HSE06 run on Cu3In2GaSe6 (C2) finished: calculated direct band gap = 0.95 eV, calculated Eg^SOC = 0.87 eV